DFT results

* PbCd11(CN2)12 (space group C2/m): B3LYP cell volume V 1352 Å³, number of formula units Z 2
* Li4OBr2 (space group I4/mmm): r2SCAN+D4 cell volume V 207.5 Å³, number of formula units Z 2, volume per atom 14.82 Å³
* LaAsBr6 (space group P3): r²SCAN cell volume V (8 atoms) 286.1 Å³, volume per atom 35.76 Å³
* Al (space group Pm-3n): GGA-PBEsol cell volume V 132.8 Å³, number of atoms in the cell 8